Simulation summary

Compound	Symmetry	Method	Result
kyawthuite (bismuth antimonate)	-	r²SCAN	largest phonon frequency in the Brillouin zone 702 cm⁻¹; maximum longitudinal phonon frequency at the Gamma point 702 cm⁻¹; first moment of the normalized phonon density of states 340 cm⁻¹; first-moment Debye temperature 653 K; widest phononic band gap 20 cm⁻¹; zero-point vibrational energy 63.3 meV per atom
MgZnSe2	P-4m2	r²SCAN+rVV10	largest phonon frequency in the Brillouin zone 351 cm⁻¹; maximum longitudinal phonon frequency at the Gamma point 351 cm⁻¹; first moment of the normalized phonon density of states 174 cm⁻¹; first-moment Debye temperature 335 K; widest phononic band gap 52 cm⁻¹; zero-point vibrational energy 32.4 meV per atom
NaAlSe2	I4/mcm	r²SCAN	largest phonon frequency in the Brillouin zone 441 cm⁻¹; first moment of the normalized phonon density of states 171 cm⁻¹; first-moment Debye temperature 328 K; widest phononic band gap 79 cm⁻¹; zero-point vibrational energy 31.8 meV per atom; constant-volume specific heat (Cv, 298 K) 0.445 kJ/(kg K)
TlTi2(PO4)3	R-3c	r²SCAN	largest phonon frequency in the Brillouin zone 1218 cm⁻¹; first moment of the normalized phonon density of states 477 cm⁻¹; first-moment Debye temperature 915 K; widest phononic band gap 309 cm⁻¹; zero-point vibrational energy 88.7 meV per atom; constant-volume specific heat (Cv, 298 K) 0.508 kJ/(kg K)
Sr2FeScO5	Cmc2_1	r²SCAN+U	largest phonon frequency in the Brillouin zone 678 cm⁻¹; maximum longitudinal phonon frequency at the Gamma point 670 cm⁻¹; first moment of the normalized phonon density of states 308 cm⁻¹; first-moment Debye temperature 590 K; widest phononic band gap 11 cm⁻¹; zero-point vibrational energy 57.2 meV per atom
ZnZrNb2O8	P2	r²SCAN	largest phonon frequency in the Brillouin zone 851 cm⁻¹; maximum longitudinal phonon frequency at the Gamma point 840 cm⁻¹; first moment of the normalized phonon density of states 362 cm⁻¹; first-moment Debye temperature 695 K; widest phononic band gap 0 cm⁻¹; zero-point vibrational energy 67.3 meV per atom
CaCuO2	Cmcm	r²SCAN	largest phonon frequency in the Brillouin zone 662 cm⁻¹; maximum longitudinal phonon frequency at the Gamma point 660 cm⁻¹; first moment of the normalized phonon density of states 305 cm⁻¹; first-moment Debye temperature 584 K; zero-point vibrational energy 56.6 meV per atom
Ca2ScNbO6	P2_1/c	r²SCAN	largest phonon frequency in the Brillouin zone 793 cm⁻¹; first moment of the normalized phonon density of states 339 cm⁻¹; first-moment Debye temperature 651 K; widest phononic band gap 158 cm⁻¹; zero-point vibrational energy 63.1 meV per atom; constant-volume specific heat (Cv, 298 K) 0.625 kJ/(kg K)